DFT results

Task: estimate the r²SCAN result for Hf$_3$In (#139).
Answer: electronic density of states N(E$_F$) with SO coupling 0.74 per eV per atom

Q: What does PET-OMat-S (machine-learned potential) give for NbIrSi (#216)?
A: The G$_{VRH}$ is 92.46 GPa, the VRH Young's modulus is 241.1 GPa, the C$_{11}$ is 307.9 GPa, the C$_{12}$ is 152.9 GPa, the C$_{44}$ is 104.0 GPa and the polycrystalline Poisson's ratio ν (Hill average) is 0.304.

Task: estimate the r²SCAN+rVV10 result for C$_{12}$H$_{20}$CuN$_{12}$Na$_2$O$_{18}$ (#2).
Answer: first-order pressure coefficient of the electronic gap -21.6 meV/GPa, theoretical volumetric deformation potential of the energy gap 0.56 eV, theoretical derivative of the smallest direct gap with respect to ln V -1.64 eV and bulk modulus 26.2 GPa

Q: What does r²SCAN give for Ba$_3$Zn$_4$In$_2$ (#12)?
A: The lightness in the CIE L*a*b* color space is 77, the CIE a* is 4, the b* coordinate in CIELAB colour space is 5 and the chroma in the CIE L*a*b* colour space is 7.

Task: estimate the r²SCAN+U+rVV10 result for C4H6MnO5 (Pna21).
Answer: electron m* (∥ a) 2.7 m_e, electron effective mass along c 2.8 m_e and electron effective mass along the b axis 3.7 m_e

Task: estimate the r²SCAN result for Al on Ga's site next to Zn on Ga's site in wurtzite GaN (P63mc).
Answer: E$_b$ (energy released on pairing) for Al$_{Ga}^{×}$ + Zn$_{Ga}^{×}$ → (Al$_{Ga}$–Zn$_{Ga}$)$^{×}$ 0.00 eV and E$_b$ (energy released on pairing) for Al$_{Ga}^{×}$ + Zn$_{Ga}$′ → (Al$_{Ga}$–Zn$_{Ga}$)′ 0.03 eV

Q: What does PBEsol+SOC give for Hf$_2$ZrN (#65)?
A: The energy below which phonons contribute half of the electrical resistivity at 77 K is 16 meV.

Q: What does r²SCAN+rVV10 give for SrMg$_2$N$_2$ (#164)?
A: The total magnetic moment per atom is 0.00 μB/atom.